DFT-PBEsol predicts that Pb6S5Se [C2/m, #12] has an E_form of -0.56 eV/atom.
DFT-r2SCAN gives CdNaCs2F6 [Fm-3m, #225] an E_form of -2.56 eV/atom.
vdW-DF-C09 predicts that Zn2CdMgSe4 [Pmm2, #25] (remark: doubtful: it includes the strain energy of another functional's geometry) has an E_form of -0.74 eV/atom.
DFT-r2SCAN gives AgMnLaSi2 [I-4m2, #119] an E_form of -0.54 eV/atom.
r²SCANh gives Al5Cr2V5O18 [P-1] an E_form of -2.97 eV/atom.
r²SCAN+D3(BJ)-ATM gives AuRbSe2O8 [P-1, #2] (remark: doubtful: it includes the strain energy of another functional's geometry) an E_form of -0.80 eV/atom.
DFT-r2SCAN predicts that PbPdF4 [I4/mcm] has an E_form of -2.00 eV/atom.
DFT-r2SCAN predicts that Cu6Pd6La [Immm, #71] has an E_form of -0.34 eV/atom.
r²SCAN+rVV10 predicts that AuSH [Aem2] has an E_form of -0.12 eV/atom.
DFT-r2SCAN predicts that Ga2ZnAu3 [Pmmn, #59] has an E_form of -0.20 eV/atom.
r²SCAN+U gives RhNiBiO6 [P42nm, #102] an E_form of -0.98 eV/atom.
DFT-r2SCAN predicts that SrRuO4F [C2/m] has an E_form of -1.84 eV/atom.
DFT-r2SCAN gives GaPtNi [P63/mmc, #194] an E_form of -0.47 eV/atom.
r²SCAN+rVV10 gives CsSb2I7 [Fmm2, #42] an E_form of -0.61 eV/atom.
DFT-PBEsol gives GaW3 [Pm-3n, #223] an E_form of 0.03 eV/atom.
r²SCAN+rVV10 predicts that ThAsTe [P4/nmm, #129] has an E_form of -1.37 eV/atom.